Computed values

We ran OFR2 on MnRhCoAl in F-43m, cubic and found that its unit cell volume (Z = 4) is 196.9 Å³.